DFT results

lead dioxide (space group Pnma, orthorhombic) by DFT (r2SCAN) => unit-cell volume 160.9 Å³, number of formula units Z 4, volume per atom 13.41 Å³
Na₂GdSi₄ (sodium gadolinium silicide) (space group Ima2, orthorhombic) by PBE+U => unit cell volume (56 atoms) 1233 Å³, volume per atom 22.02 Å³
GaAl₂BAs₄ (space group Cm, monoclinic) by PET-MAD-S 1.6 (machine-learned potential) => unit cell volume 666.4 Å³, number of formula units Z 4
gamma-ZrH (space group P42/mmc) by DFT (r2SCAN) => unit cell volume 52.46 Å³, number of atoms in the cell 4, volume per atom 13.11 Å³